DFT (r2SCAN) run on RhPt3 in Pm-3m, +2.4% biaxial strain in the (001) plane, other dimensions held finished: calculated band gap = 0.0 eV
hybrid DFT (HSE06) run on Pb(XeF₂)₃(AsF₆)₂ in C2/m, #12 finished: calculated band gap = 4.4 eV